Cs$_2$MgSi in Cmcm, orthorhombic by DFT (LDA) => unit cell volume (Z = 4) 606.7 Å³
β1-NiZn in P4/mmm by DFT-PBEsol => unit cell volume 22.94 Å³, number of formula units Z 1
SnPtSSe$_3$ in P3m1, trigonal by optB88-vdW => unit cell volume 139.6 Å³, number of atoms in the cell 6
VSSe in P3m1, trigonal by PBE+D3(BJ) => unit cell volume 52.16 Å³, number of formula units Z 1
Sr4La2Bi2Mg3NiTa4O24 in P-1 by DFT (r2SCAN) => unit cell volume (Z = 1) 508.8 Å³
NbV$_2$Au$_9$ in P$\bar{3}$m1, trigonal by HSEsol => unit cell volume 206.2 Å³, number of atoms in the cell 12
hafnium nitride (HfN) in P6$_3$/mmc, hexagonal by DFT-PBEsol => unit cell volume (Z = 2) 45.34 Å³, volume per atom 11.33 Å³
ScFe$_6$Be$_6$ in Immm, orthorhombic by DFT (r2SCAN) => unit cell volume (Z = 2) 286.5 Å³